Calculated properties

[DFT-r2SCAN] Ni3In with Pt on 2 of 18 Ni sites and Al on 2 of 6 In sites: volume change on forming from the elements = -10.2 %, heat of formation = -0.212 eV/atom, energy above competing phases = 0.081 eV/atom
[r2SCAN+rVV10] amorphous Te-Si-As-Ge (26 at.% Si, 14 at.% As and 12 at.% Ge, balance Te) (remark: a learned potential made the glass): vibrational entropy at 300 K = 4.77 k_B per atom, zero-point energy = 30.8 meV/atom
[PBEsol+DMFT] CuNbSe3 in R-3: electronic heat capacity coefficient γ = 3.500 mJ/(mol K²)
[r2SCAN+rVV10] Cs3Ac2PaTe6 in C2/m: energy above hull = 30 meV/atom, cohesive energy = 4.21 eV/atom, states at Fermi level = 0.50 per eV per atom, unenhanced Sommerfeld coefficient = 14.3 mJ/(mol K²), density = 5.83 g/cm³, formation energy with spin-orbit coupling = -1.540 eV/atom
[DFT-PBEsol] SrYAgSe3 in Cmcm: lowest optical phonon at the zone centre (negative if imaginary) = 39.97 cm⁻¹, mean linear thermal expansion coefficient at 300 K = 17.14 10⁻⁶/K, mean Grüneisen parameter at 300 K = 1.585, heat capacity at constant pressure at 300 K = 148.50 J/(mol K), entropy at 298.15 K = 249.00 J/(mol K)
[DFT-r2SCAN] CoZn4 in I4/mmm: energy above hull = 88 meV/atom, cohesive energy = 2.10 eV/atom, states at Fermi level = 0.23 per eV per atom, unenhanced Sommerfeld coefficient = 2.70 mJ/(mol K²), density = 8.05 g/cm³
[DFT-r2SCAN] Rb2UO2Cl4·2H2O in P-1: isochoric heat capacity (50 K) = 118 J/(mol K), isochoric heat capacity (100 K) = 195 J/(mol K), isochoric heat capacity (200 K) = 261 J/(mol K), isochoric heat capacity (298 K) = 288 J/(mol K), isochoric heat capacity (600 K) = 318 J/(mol K), isochoric heat capacity (1000 K) = 334 J/(mol K)
[DFT-r2SCAN] orthorhombic ScZnGaAl in Pmmm: energy above hull = 7 meV/atom, cohesive energy = 3.46 eV/atom, states at Fermi level = 0.27 per eV per atom, unenhanced Sommerfeld coefficient = 2.56 mJ/(mol K²), density = 5.19 g/cm³